* Li₃RuO₄ (P2/c), substitutional chlorine on the oxygen site (next to 5 Li and 1 Ru), 1-in-16 replacement: HSE06 a-axis length 5.205 Å, unit cell dimension b 5.959 Å, cell parameter along the c axis 5.159 Å, ⟨d⟩ from the doped site to its 6 NNs 2.319 Å, volume change per atom 5.795 %
* Cd₄STe₃ (P3m1): r2SCAN a-axis length 4.523 Å, cell parameter along the c axis 14.79 Å, volumetric mass density 5.478 g cm⁻³, average nearest-neighbor distance 2.728 Å
* scheelite-type barium tungstate: PBE a-axis length 5.689 Å, cell parameter along the c axis 12.867 Å [observed: a = 5.614, c = 12.715 Å (scheelite, 303 K, X-ray powder diffraction)]
* MgLaPtIn3 (Pmma), -4.5% biaxial strain in the (001) plane: r2SCAN a-axis length 7.986 Å, unit cell dimension b 4.202 Å, cell parameter along the c axis 7.891 Å, volumetric mass density 8.816 g cm⁻³, average nearest-neighbor distance 2.780 Å, shortest bond length from Mg to its first coordination sphere 2.578 Å
* CoPdSi₄ (P4/mmm): r2SCAN a-axis length 3.792 Å, cell parameter along the c axis 5.849 Å, volumetric mass density 5.484 g cm⁻³, average nearest-neighbor distance 2.338 Å
* MgCd₄SeTe₄ (Imm2): HSE06 a-axis length 4.570 Å, unit cell dimension b 4.575 Å, cell parameter along the c axis 32.06 Å, volumetric mass density 5.268 g cm⁻³, average nearest-neighbor distance 2.773 Å
* Heusler MnCo₂Si (Fm-3m), under biaxial strain of -1% in the (111) plane: PBEsol a-axis length 5.535 Å, volumetric mass density 7.872 g cm⁻³, average nearest-neighbor distance 2.387 Å, shortest bond length from Mn to its first coordination sphere 2.389 Å, first-shell Mn bond distance (max.) 2.418 Å, strain perpendicular to the (111) plane 0.635 % [observed: unstrained MnCo2Si (L21, Fm-3m): a = 5.654 Å (298 K)]